We ran r²SCAN+U on Ac2FePuO8 (space group P-1) and found that its effective mass of holes in a direction inclined at 6° to [01−1] is 4.4 mₑ, its effective mass of holes in a direction inclined at 17° to [110] is 7.3 mₑ and its effective mass of holes in a direction inclined at 23° to [1−1−1] is 11 mₑ.